Computed values

r²SCAN+rVV10 shifted to the HSE06 gap run on triclinic PtLiH2F8 (P-1) finished: calculated onset–gap separation (E_onset − E_gap) = 0.03 eV, direct absorption edge (α = 10 μm⁻¹) = 1.89 eV, limiting efficiency of a 0.5-micrometre-thick solar cell based on the direct absorption spectrum = 11.8 %
r²SCAN+rVV10 shifted to the HSE06 gap run on monoclinic In2K2Sb2O (C2/m) finished: calculated onset–gap separation (E_onset − E_gap) = 0.42 eV, direct absorption edge (α = 10 μm⁻¹) = 2.18 eV, direct optical absorption coefficient α at λ = 589 nm = 6.9 per μm, limiting efficiency of a 0.5-micrometre-thick solar cell based on the direct absorption spectrum = 23.5 %
r²SCAN shifted to the HSE06 gap run on orthorhombic RhCaLi2F8 (Cmmm) finished: calculated onset–gap separation (E_onset − E_gap) = 0.79 eV, direct absorption edge (α = 10 μm⁻¹) = 4.80 eV, direct optical absorption coefficient α at λ = 589 nm = 0.00 per μm, limiting efficiency of a 0.5-micrometre-thick solar cell based on the direct absorption spectrum = 1.9 %
r²SCAN+rVV10 shifted to the HSE06 gap run on GdGePO (R-3m) finished: calculated onset–gap separation (E_onset − E_gap) = 0.76 eV, direct absorption edge (α = 10 μm⁻¹) = 1.97 eV, direct optical absorption coefficient α at λ = 589 nm = 12 per μm, limiting efficiency of a 0.5-micrometre-thick solar cell based on the direct absorption spectrum = 12.3 %
r²SCAN shifted to the HSE06 gap run on triclinic Ti2ON2 (P1) finished: calculated onset–gap separation (E_onset − E_gap) = 0.34 eV, direct absorption edge (α = 10 μm⁻¹) = 2.98 eV, direct optical absorption coefficient α at λ = 589 nm = 0.16 per μm, limiting efficiency of a 0.5-micrometre-thick solar cell based on the direct absorption spectrum = 13.8 %
r²SCAN+U shifted to the HSE06 gap run on triclinic Ni4CuLa5Sr5O20 (P1) finished: calculated onset–gap separation (E_onset − E_gap) = 0.10 eV, direct absorption edge (α = 10 μm⁻¹) = 0.82 eV, limiting efficiency of a 0.5-micrometre-thick solar cell based on the direct absorption spectrum = 17.4 %
r²SCAN shifted to the HSE06 gap run on tetragonal Sn2RhCoTi2Li2 (P-4m2) finished: calculated onset–gap separation (E_onset − E_gap) = 0.46 eV, direct absorption edge (α = 10 μm⁻¹) = 1.86 eV, direct optical absorption coefficient α at λ = 589 nm = 61 per μm, limiting efficiency of a 0.5-micrometre-thick solar cell based on the direct absorption spectrum = 19.4 %
r²SCAN shifted to the HSE06 gap run on monoclinic HfSc3Ag3S8 (C2/m) finished: calculated onset–gap separation (E_onset − E_gap) = 0.51 eV, direct absorption edge (α = 10 μm⁻¹) = 3.03 eV, direct optical absorption coefficient α at λ = 589 nm = 0.00 per μm, limiting efficiency of a 0.5-micrometre-thick solar cell based on the direct absorption spectrum = 9.5 %
r²SCAN shifted to the HSE06 gap run on Ni2In-type strontium hydride finished: calculated onset–gap separation (E_onset − E_gap) = 1.80 eV, direct absorption edge (α = 10 μm⁻¹) = 4.08 eV, direct optical absorption coefficient α at λ = 589 nm = 0.00 per μm, limiting efficiency of a 0.5-micrometre-thick solar cell based on the direct absorption spectrum = 0.0 %
r²SCAN shifted to the HSE06 gap + spin-orbit coupling run on Bi2Sn3S8 (C2/m) finished: calculated onset–gap separation (E_onset − E_gap) = 0.44 eV, direct absorption edge (α = 10 μm⁻¹) = 1.18 eV, direct optical absorption coefficient α at λ = 589 nm = 15 per μm, limiting efficiency of a 0.5-micrometre-thick solar cell based on the direct absorption spectrum = 11.2 %
r²SCAN+rVV10 shifted to the HSE06 gap run on AsSeBr (P21/m) finished: calculated onset–gap separation (E_onset − E_gap) = 0.14 eV, direct absorption edge (α = 10 μm⁻¹) = 2.35 eV, direct optical absorption coefficient α at λ = 589 nm = 6.0 per μm, limiting efficiency of a 0.5-micrometre-thick solar cell based on the direct absorption spectrum = 25.5 %
r²SCAN shifted to the HSE06 gap run on orthorhombic CuLaBaS3 (Pnma) finished: calculated onset–gap separation (E_onset − E_gap) = 0.38 eV, direct absorption edge (α = 10 μm⁻¹) = 3.12 eV, direct optical absorption coefficient α at λ = 589 nm = 0.00 per μm, limiting efficiency of a 0.5-micrometre-thick solar cell based on the direct absorption spectrum = 10.2 %
r²SCAN shifted to the HSE06 gap run on orthorhombic NpTm2N4 (Pbam) (remark: 4f levels left out) finished: calculated onset–gap separation (E_onset − E_gap) = 0.69 eV, direct absorption edge (α = 10 μm⁻¹) = 3.47 eV, direct optical absorption coefficient α at λ = 589 nm = 0.00 per μm, limiting efficiency of a 0.5-micrometre-thick solar cell based on the direct absorption spectrum = 5.4 %
r²SCAN shifted to the HSE06 gap run on Na2AgTcF8 (Cmmm) finished: calculated onset–gap separation (E_onset − E_gap) = 0.03 eV, direct absorption edge (α = 10 μm⁻¹) = 2.29 eV, direct optical absorption coefficient α at λ = 589 nm = 0.00 per μm, limiting efficiency of a 0.5-micrometre-thick solar cell based on the direct absorption spectrum = 17.0 %
r²SCAN+rVV10 shifted to the HSE06 gap run on rhombohedral DyTlSe2 (R-3m) (remark: 4f levels left out) finished: calculated onset–gap separation (E_onset − E_gap) = 1.09 eV, direct absorption edge (α = 10 μm⁻¹) = 3.34 eV, direct optical absorption coefficient α at λ = 589 nm = 0.00 per μm, limiting efficiency of a 0.5-micrometre-thick solar cell based on the direct absorption spectrum = 4.4 %
r²SCAN+rVV10 shifted to the HSE06 gap run on orthorhombic Ag2S3 (Fdd2) finished: calculated onset–gap separation (E_onset − E_gap) = 0.06 eV, direct absorption edge (α = 10 μm⁻¹) = 2.70 eV, direct optical absorption coefficient α at λ = 589 nm = 3.6 per μm, limiting efficiency of a 0.5-micrometre-thick solar cell based on the direct absorption spectrum = 25.7 %
r²SCAN+rVV10 shifted to the HSE06 gap run on rhombohedral Lu2CCl2 (R-3m) finished: calculated onset–gap separation (E_onset − E_gap) = 0.15 eV, direct absorption edge (α = 10 μm⁻¹) = 1.87 eV, direct optical absorption coefficient α at λ = 589 nm = 21 per μm, limiting efficiency of a 0.5-micrometre-thick solar cell based on the direct absorption spectrum = 23.4 %
r²SCAN shifted to the HSE06 gap run on Ba6Fe8S15 (I4/m) finished: calculated onset–gap separation (E_onset − E_gap) = 0.04 eV, direct absorption edge (α = 10 μm⁻¹) = 1.47 eV, limiting efficiency of a 0.5-micrometre-thick solar cell based on the direct absorption spectrum = 28.9 %
r²SCAN shifted to the HSE06 gap run on orthorhombic K4O5N2 (Ccce) finished: calculated onset–gap separation (E_onset − E_gap) = 0.02 eV, direct absorption edge (α = 10 μm⁻¹) = 6.36 eV, direct optical absorption coefficient α at λ = 589 nm = 2.4 per μm, limiting efficiency of a 0.5-micrometre-thick solar cell based on the direct absorption spectrum = 23.9 %
r²SCAN+U shifted to the HSE06 gap run on triclinic MoSc2MgO6 (P1) finished: calculated onset–gap separation (E_onset − E_gap) = 0.11 eV, direct absorption edge (α = 10 μm⁻¹) = 4.35 eV, direct optical absorption coefficient α at λ = 589 nm = 1.2 per μm, limiting efficiency of a 0.5-micrometre-thick solar cell based on the direct absorption spectrum = 10.2 %
r²SCAN shifted to the HSE06 gap run on Na3Sc3PuS8 (R-3m) finished: calculated onset–gap separation (E_onset − E_gap) = 0.25 eV, direct absorption edge (α = 10 μm⁻¹) = 3.35 eV, direct optical absorption coefficient α at λ = 589 nm = 0.00 per μm, limiting efficiency of a 0.5-micrometre-thick solar cell based on the direct absorption spectrum = 15.8 %
r²SCAN+U shifted to the HSE06 gap run on Sr2FeWO6 (P-1) finished: calculated onset–gap separation (E_onset − E_gap) = 0.18 eV, direct absorption edge (α = 10 μm⁻¹) = 2.28 eV, direct optical absorption coefficient α at λ = 589 nm = 0.12 per μm, limiting efficiency of a 0.5-micrometre-thick solar cell based on the direct absorption spectrum = 15.8 %
r²SCAN+rVV10 shifted to the HSE06 gap run on monoclinic SnLiRbS2 (C2/m) finished: calculated onset–gap separation (E_onset − E_gap) = 0.54 eV, direct absorption edge (α = 10 μm⁻¹) = 3.19 eV, direct optical absorption coefficient α at λ = 589 nm = 0.00 per μm, limiting efficiency of a 0.5-micrometre-thick solar cell based on the direct absorption spectrum = 9.3 %
r²SCAN shifted to the HSE06 gap run on monoclinic HfCu2Te2S (C2/m) finished: calculated onset–gap separation (E_onset − E_gap) = 0.35 eV, direct optical absorption coefficient α at λ = 589 nm = 13 per μm, limiting efficiency of a 0.5-micrometre-thick solar cell based on the direct absorption spectrum = 8.1 %